Calculated properties

Within r2SCAN meta-GGA, orthorhombic BiNiO₃ (bismuth nickelate) in #62 is found to have a unit cell volume (Z = 16) of 979.2 Å³.